Computed values

When orthorhombic LaTaN2O in Fmmm (Fmmm input geometry) is calculated with DFT-HSE06, the strong optical absorption onset E_onset at 10 μm⁻¹ is 2.447 eV, the optical reflectivity at a wavelength of 589 nm is 25.88 %, the refractive index at 589 nm is 3.003, the imaginary refractive index (589 nm) is 0.427, the refractive index at 193 nm is 2.229 and the imaginary refractive index (193 nm) is 1.306.
We ran GW (G0W0@r²SCAN) on tetragonal SnGeSe4 in I-4 ((3,3) superlattice) and found that its strong optical absorption onset E_onset at 10 μm⁻¹ is 3.036 eV, its optical reflectivity at a wavelength of 589 nm is 21.83 %, its refractive index at 589 nm is 2.754, its imaginary refractive index (589 nm) is 0.000, its refractive index at 193 nm is 1.985 and its imaginary refractive index (193 nm) is 1.908.
We ran DFT-HSE06 on orthorhombic Ni2Se3 in Cmcm (in the unit cell of Pd2Se3) and found that its strong optical absorption onset E_onset at 10 μm⁻¹ is 1.923 eV, its optical reflectivity at a wavelength of 589 nm is 43.72 %, its refractive index at 589 nm is 4.599, its imaginary refractive index (589 nm) is 1.156, its refractive index at 193 nm is 1.907 and its imaginary refractive index (193 nm) is 1.471.
We ran DFT-PBEsol on rhombohedral CaNiF6 in R-3 (biaxial ε_∥ = +3.6%, (11-20) plane) and found that its strong optical absorption onset E_onset at 10 μm⁻¹ is 2.559 eV, its imaginary refractive index (589 nm) is 0.103, its refractive index at 193 nm is 0.737 and its imaginary refractive index (193 nm) is 0.014.
When hexagonal PbTe in P6_3/mmc (+1% strain applied along the [0001] axis) is calculated with PBEsol0, the strong optical absorption onset E_onset at 10 μm⁻¹ is 2.260 eV, the optical reflectivity at a wavelength of 589 nm is 46.70 %, the refractive index at 589 nm is 5.312, the imaginary refractive index (589 nm) is 0.156, the refractive index at 193 nm is 0.671 and the imaginary refractive index (193 nm) is 2.220. Experimentally, unstrained PbTe (Fm-3m) has a refractive index of 5.5 (infrared, over 3.5-40 um).
We ran r²SCAN+D4 on monoclinic InGa6P4Sb3 in Cm (+1.5% strain applied along the [010] axis) and found that its strong optical absorption onset E_onset at 10 μm⁻¹ is 1.954 eV, its optical reflectivity at a wavelength of 589 nm is 38.59 %, its refractive index at 589 nm is 4.168, its imaginary refractive index (589 nm) is 0.663, its refractive index at 193 nm is 1.111 and its imaginary refractive index (193 nm) is 2.592.
When Ga8N2AsP3Sb2 in C2 is calculated with DFT-r2SCAN, the strong optical absorption onset E_onset at 10 μm⁻¹ is 2.073 eV, the optical reflectivity at a wavelength of 589 nm is 39.78 %, the refractive index at 589 nm is 4.345, the imaginary refractive index (589 nm) is 0.542, the refractive index at 193 nm is 1.687 and the imaginary refractive index (193 nm) is 2.628.
We ran QSGW on monoclinic La4Se3S3 in Pm ((1,1) superlattice) and found that its strong optical absorption onset E_onset at 10 μm⁻¹ is 3.415 eV, its optical reflectivity at a wavelength of 589 nm is 22.95 %, its refractive index at 589 nm is 2.839, its imaginary refractive index (589 nm) is 0.013, its refractive index at 193 nm is 2.689 and its imaginary refractive index (193 nm) is 1.969.